Calculations on C23H38N2O (#5) with r2SCAN+rVV10 yield a VB1–VB2 splitting of 0.71 eV.